Simulation summary

| crystal | symmetry | method | lowest optical phonon at Γ (negative if imaginary) by r2SCAN [cm⁻¹] | highest phonon at Γ without the LO shift by r2SCAN [cm⁻¹] | lowest phonon among the waves that double the cell (negative if imaginary) by r2SCAN [cm⁻¹] | most imaginary phonon (negative, or 0 if there is none) by r2SCAN [cm⁻¹] | top of the phonon spectrum by r2SCAN [cm⁻¹] | mean phonon frequency by r2SCAN [cm⁻¹] |
|---|---|---|---|---|---|---|---|---|
| Ga$_2$MoO$_6$ (gallium molybdenum oxide) | P4$_2$/mnm, No. 136 | r2SCAN, harmonic | 26 | 842 | 7 | 0 | 845 | 381 |